Simulation summary

At the DFT-r2SCAN level, Ac3O4Br (No. 8) shows a volume of the unit cell of 351.7 Å³, a number of formula units Z of 2 and a volume per atom of 21.98 Å³. According to r2SCAN+rVV10, CsAu(OH)4 (No. 38) has a unit-cell volume (Z = 2) of 248.6 Å³ and a volume per atom of 12.43 Å³. According to r2SCANh, K3B6O10Br (No. 160) has a unit cell volume (hexagonal axes, Z = 3) of 780.6 Å³ and a volume per atom of 13.01 Å³. According to r2SCAN+rVV10, K4NaPa3Se8 (R-3m) has a volume of the conventional unit cell (hexagonal axes) of 1416 Å³ and a number of atoms in the cell of 48. According to MACE-MPA-0 (machine-learned potential), Cs2RbI3 (No. 164) has a cell volume (Z = 1) of 337.3 Å³. At the PBE+U level, Ca2TiTaO6 (P4/mmm) shows a cell volume V (Z = 1) of 125.9 Å³. According to r2SCAN+D4, CdMg5Se6 (No. 156) has a unit cell volume of 317.5 Å³, a number of atoms in the cell of 12 and a volume per atom of 26.45 Å³. At the vdW-DF2 level, ordered W0.6Mo0.4C (No. 187) shows a volume of the unit cell of 111.3 Å³, a number of atoms in the cell of 10 and a volume per atom of 11.13 Å³. At the SevenNet-0 (machine-learned potential) level, RuNi2Al2Ge (I4/mmm) shows a cell volume V of 308.1 Å³ and a number of atoms in the cell of 24. At the DFT (LDA) level, KSrCO3F (No. 187) shows a unit cell volume (Z = 1) of 104.1 Å³ and a volume per atom of 14.87 Å³. According to DFT-r2SCAN, HfMoN2 (No. 194) has a conventional cell volume of 87.20 Å³ and a number of formula units Z of 2. According to PET-OMat-S+D3(BJ) (machine-learned potential), Li3VO4 (No. 31) has a unit cell volume of 167.5 Å³, a number of formula units Z of 2 and a volume per atom of 10.47 Å³. At the DFT-r2SCAN level, Hf3TaWSi3N (No. 182) shows a volume of the conventional unit cell of 270.2 Å³ and a number of atoms in the cell of 18. At the DFT-r2SCAN level, NaBa2CaHf3TaO12 (No. 1) shows a volume of the conventional unit cell of 272.4 Å³ and a number of formula units Z of 1. According to r2SCAN+rVV10, Ba3CoO5 (No. 140) has a cell volume V (36 atoms) of 607.0 Å³. At the PET-MAD-S 1.6+D3(BJ) (machine-learned potential) level, ordered Hg0.25Cd0.75S (No. 160) shows a unit-cell volume (hexagonal axes, 24 atoms) of 604.1 Å³. At the rigid-ion Morse (force field) level, MgZnSn2O6 (No. 146) shows a unit cell volume (hexagonal axes) of 340.1 Å³, a number of formula units Z of 3 and a volume per atom of 11.34 Å³. According to EAM (force field), ZrTi2W (No. 123) has a unit cell volume (Z = 1) of 71.80 Å³. At the DFT-r2SCAN level, Nd5Te6 (C2/m) shows a unit cell volume of 759.0 Å³, a number of atoms in the cell of 22 and a volume per atom of 34.50 Å³. According to DFT-PBE, LaPd (No. 141) has a unit-cell volume of 416.3 Å³ and a number of formula units Z of 8. According to PBE0-1/3, LiInSnTe3Se (No. 1) has a volume of the unit cell (Z = 1) of 232.5 Å³. According to DFT-r2SCAN, MgPb4S2Se3 (No. 160) has a unit cell volume (hexagonal axes, Z = 3) of 1015 Å³. According to PET-OMat-S (machine-learned potential), Fe5Co6Ga (No. 65) has a volume of the unit cell (24 atoms) of 278.4 Å³ and a volume per atom of 11.60 Å³. According to DFT-PBE, Li5BiO (No. 216) has a unit-cell volume (Z = 4) of 498.3 Å³.